Formula & Space group & Method & Result \\
\hline
Ti6FeRh & I4/mmm & r²SCAN & free-carrier plasma frequency 3.69 eV; Fermi-surface rms average of v_F 2.61 ×10⁵ m/s; product of electrical resistivity ρ and carrier mean free path λ 10.2 ×10⁻¹⁶ Ω m²; minimum plasma frequency 2.84 eV; largest intraband plasma frequency 4.05 eV; electrical resistivity times electron mean free path (ρ·λ) for transport along the best axis 8.59 ×10⁻¹⁶ Ω m² \\
B₆Fe₂U & Immm & r²SCAN & free-carrier plasma frequency 2.29 eV; Fermi-surface rms average of v_F 1.84 ×10⁵ m/s; product of electrical resistivity ρ and carrier mean free path λ 20.5 ×10⁻¹⁶ Ω m²; minimum plasma frequency 2.10 eV; largest intraband plasma frequency 2.45 eV; electrical resistivity times electron mean free path (ρ·λ) for transport along the best axis 19.9 ×10⁻¹⁶ Ω m² \\
Bi₂CaGa₂ & R3̄m & r2SCAN+rVV10 & free-carrier plasma frequency 1.34 eV; Fermi-surface rms average of v_F 6.33 ×10⁵ m/s; product of electrical resistivity ρ and carrier mean free path λ 177 ×10⁻¹⁶ Ω m²; minimum plasma frequency 1.33 eV; largest intraband plasma frequency 1.36 eV; electrical resistivity times electron mean free path (ρ·λ) for transport along the best axis 167 ×10⁻¹⁶ Ω m² \\
AuRh₄Zn₅ & P4/mmm & r²SCAN & free-carrier plasma frequency 5.67 eV; Fermi-surface rms average of v_F 7.07 ×10⁵ m/s; product of electrical resistivity ρ and carrier mean free path λ 11.2 ×10⁻¹⁶ Ω m²; minimum plasma frequency 4.57 eV; largest intraband plasma frequency 6.15 eV; electrical resistivity times electron mean free path (ρ·λ) for transport along the best axis 9.22 ×10⁻¹⁶ Ω m² \\
Mn3FeIr12 & P4/mmm & r²SCAN & free-carrier plasma frequency 4.88 eV; Fermi-surface rms average of v_F 3.76 ×10⁵ m/s; product of electrical resistivity ρ and carrier mean free path λ 8.74 ×10⁻¹⁶ Ω m²; minimum plasma frequency 4.12 eV; largest intraband plasma frequency 5.22 eV; electrical resistivity times electron mean free path (ρ·λ) for transport along the best axis 7.80 ×10⁻¹⁶ Ω m² \\
NdSbSc & I4/mmm & r2SCAN+rVV10 & free-carrier plasma frequency 1.98 eV; Fermi-surface rms average of v_F 2.11 ×10⁵ m/s; product of electrical resistivity ρ and carrier mean free path λ 30.2 ×10⁻¹⁶ Ω m²; minimum plasma frequency 1.11 eV; largest intraband plasma frequency 2.29 eV; electrical resistivity times electron mean free path (ρ·λ) for transport along the best axis 23.3 ×10⁻¹⁶ Ω m² \\
Cu3Se2 & P-421m & r²SCAN & free-carrier plasma frequency 2.17 eV; Fermi-surface rms average of v_F 2.04 ×10⁵ m/s; product of electrical resistivity ρ and carrier mean free path λ 23.3 ×10⁻¹⁶ Ω m²; minimum plasma frequency 2.14 eV; largest intraband plasma frequency 2.19 eV; electrical resistivity times electron mean free path (ρ·λ) for transport along the best axis 22.0 ×10⁻¹⁶ Ω m² \\
Mg₂Si₁₀Sr₁₁ & C2/m & r²SCAN & free-carrier plasma frequency 1.32 eV; Fermi-surface rms average of v_F 3.64 ×10⁵ m/s; product of electrical resistivity ρ and carrier mean free path λ 110 ×10⁻¹⁶ Ω m²; minimum plasma frequency 0.30 eV; largest intraband plasma frequency 2.14 eV; electrical resistivity times electron mean free path (ρ·λ) for transport along the best axis 44.3 ×10⁻¹⁶ Ω m² \\
GaMnPd₂ & I4/mmm & r²SCAN & free-carrier plasma frequency 4.65 eV; Fermi-surface rms average of v_F 5.61 ×10⁵ m/s; product of electrical resistivity ρ and carrier mean free path λ 14.0 ×10⁻¹⁶ Ω m²; minimum plasma frequency 3.63 eV; largest intraband plasma frequency 5.08 eV; electrical resistivity times electron mean free path (ρ·λ) for transport along the best axis 12.5 ×10⁻¹⁶ Ω m² \\
Mo₅VW₆ & Immm & r²SCAN & free-carrier plasma frequency 6.24 eV; Fermi-surface rms average of v_F 7.30 ×10⁵ m/s; product of electrical resistivity ρ and carrier mean free path λ 9.93 ×10⁻¹⁶ Ω m²; minimum plasma frequency 5.98 eV; largest intraband plasma frequency 6.45 eV; electrical resistivity times electron mean free path (ρ·λ) for transport along the best axis 9.49 ×10⁻¹⁶ Ω m² \\
Ag₃Ca₃Sn & C2/m & r²SCAN & free-carrier plasma frequency 3.25 eV; Fermi-surface rms average of v_F 4.78 ×10⁵ m/s; product of electrical resistivity ρ and carrier mean free path λ 24.1 ×10⁻¹⁶ Ω m²; minimum plasma frequency 2.03 eV; largest intraband plasma frequency 3.90 eV; electrical resistivity times electron mean free path (ρ·λ) for transport along the best axis 16.1 ×10⁻¹⁶ Ω m² \\
Hf2CoPdCu2Al2 & P-4m2 & r²SCAN & free-carrier plasma frequency 2.59 eV; Fermi-surface rms average of v_F 3.30 ×10⁵ m/s; product of electrical resistivity ρ and carrier mean free path λ 27.9 ×10⁻¹⁶ Ω m²; minimum plasma frequency 2.49 eV; largest intraband plasma frequency 2.79 eV; electrical resistivity times electron mean free path (ρ·λ) for transport along the best axis 24.4 ×10⁻¹⁶ Ω m² \\
Ba₂LaZn₆ & P6/mmm & r²SCAN & free-carrier plasma frequency 3.43 eV; Fermi-surface rms average of v_F 3.24 ×10⁵ m/s; product of electrical resistivity ρ and carrier mean free path λ 15.4 ×10⁻¹⁶ Ω m²; minimum plasma frequency 3.33 eV; largest intraband plasma frequency 3.63 eV; electrical resistivity times electron mean free path (ρ·λ) for transport along the best axis 13.3 ×10⁻¹⁶ Ω m² \\
AlTaTi₂ & Cmcm & r²SCAN & free-carrier plasma frequency 2.75 eV; Fermi-surface rms average of v_F 2.80 ×10⁵ m/s; product of electrical resistivity ρ and carrier mean free path λ 19.3 ×10⁻¹⁶ Ω m²; minimum plasma frequency 2.45 eV; largest intraband plasma frequency 3.02 eV; electrical resistivity times electron mean free path (ρ·λ) for transport along the best axis 15.6 ×10⁻¹⁶ Ω m² \\
Sc4Mo2Zn3C3 & C2/c & r²SCAN & free-carrier plasma frequency 2.06 eV; Fermi-surface rms average of v_F 2.30 ×10⁵ m/s; product of electrical resistivity ρ and carrier mean free path λ 29.1 ×10⁻¹⁶ Ω m²; minimum plasma frequency 2.04 eV; largest intraband plasma frequency 2.12 eV; electrical resistivity times electron mean free path (ρ·λ) for transport along the best axis 26.4 ×10⁻¹⁶ Ω m² \\
Al₃NiSi₂Y₃ & P6̄2m & r²SCAN & free-carrier plasma frequency 3.15 eV; Fermi-surface rms average of v_F 4.39 ×10⁵ m/s; product of electrical resistivity ρ and carrier mean free path λ 23.4 ×10⁻¹⁶ Ω m²; minimum plasma frequency 2.73 eV; largest intraband plasma frequency 3.34 eV; electrical resistivity times electron mean free path (ρ·λ) for transport along the best axis 20.5 ×10⁻¹⁶ Ω m² \\
Au₃Sb₃Sn & P1̄ & r2SCAN+rVV10 & free-carrier plasma frequency 3.33 eV; Fermi-surface rms average of v_F 5.16 ×10⁵ m/s; product of electrical resistivity ρ and carrier mean free path λ 25.1 ×10⁻¹⁶ Ω m²; minimum plasma frequency 3.01 eV; largest intraband plasma frequency 3.66 eV; electrical resistivity times electron mean free path (ρ·λ) for transport along the best axis 20.9 ×10⁻¹⁶ Ω m² \\
La4Pd9Al24 & P-1 & r²SCAN & free-carrier plasma frequency 2.98 eV; Fermi-surface rms average of v_F 5.49 ×10⁵ m/s; product of electrical resistivity ρ and carrier mean free path λ 32.7 ×10⁻¹⁶ Ω m²; minimum plasma frequency 1.99 eV; largest intraband plasma frequency 3.41 eV; electrical resistivity times electron mean free path (ρ·λ) for transport along the best axis 25.5 ×10⁻¹⁶ Ω m² \\
Hf₂Ni₂Pd₂Sb₄Zr & Pm & r²SCAN & free-carrier plasma frequency 1.31 eV; Fermi-surface rms average of v_F 2.29 ×10⁵ m/s; product of electrical resistivity ρ and carrier mean free path λ 73.3 ×10⁻¹⁶ Ω m²; minimum plasma frequency 0.81 eV; largest intraband plasma frequency 1.72 eV; electrical resistivity times electron mean free path (ρ·λ) for transport along the best axis 51.2 ×10⁻¹⁶ Ω m² \\
O₆Rh₂W & P4₂/mnm & r²SCAN & free-carrier plasma frequency 0.23 eV; Fermi-surface rms average of v_F 1.20 ×10⁵ m/s; minimum plasma frequency 0.23 eV; largest intraband plasma frequency 0.24 eV \\
Ga₅Mg₅Pt₂ & C2/m & r²SCAN & free-carrier plasma frequency 5.31 eV; Fermi-surface rms average of v_F 8.40 ×10⁵ m/s; product of electrical resistivity ρ and carrier mean free path λ 15.6 ×10⁻¹⁶ Ω m²; minimum plasma frequency 4.56 eV; largest intraband plasma frequency 5.93 eV; electrical resistivity times electron mean free path (ρ·λ) for transport along the best axis 13.0 ×10⁻¹⁶ Ω m² \\
Mg8In & I4/mmm & r²SCAN & free-carrier plasma frequency 6.71 eV; Fermi-surface rms average of v_F 10.3 ×10⁵ m/s; product of electrical resistivity ρ and carrier mean free path λ 12.1 ×10⁻¹⁶ Ω m²; minimum plasma frequency 6.58 eV; largest intraband plasma frequency 6.96 eV; electrical resistivity times electron mean free path (ρ·λ) for transport along the best axis 11.4 ×10⁻¹⁶ Ω m² \\
Hf3Bi2Te2 & C2/m & r2SCAN+rVV10 & free-carrier plasma frequency 3.44 eV; Fermi-surface rms average of v_F 4.50 ×10⁵ m/s; product of electrical resistivity ρ and carrier mean free path λ 19.8 ×10⁻¹⁶ Ω m²; minimum plasma frequency 1.24 eV; largest intraband plasma frequency 4.39 eV; electrical resistivity times electron mean free path (ρ·λ) for transport along the best axis 12.8 ×10⁻¹⁶ Ω m² \\
Pd₂PtSr & R3̄m & r²SCAN & free-carrier plasma frequency 2.59 eV; Fermi-surface rms average of v_F 2.63 ×10⁵ m/s; product of electrical resistivity ρ and carrier mean free path λ 23.1 ×10⁻¹⁶ Ω m²; minimum plasma frequency 2.39 eV; largest intraband plasma frequency 2.68 eV; electrical resistivity times electron mean free path (ρ·λ) for transport along the best axis 22.0 ×10⁻¹⁶ Ω m² \\